DFT results

Task: estimate the the RPA on formation and cohesion (on PBEsol's orbitals) result for LiLaSiO4 [I-4].
Answer: RPA energy of formation ΔE_f -3.15 eV atom⁻¹

Task: estimate the the RPA on formation and cohesion (on PBEsol's orbitals) result for SiN [P-3m1].
Answer: RPA energy of formation ΔE_f -0.69 eV atom⁻¹ and cohesive energy in the random-phase approximation 5.27 eV atom⁻¹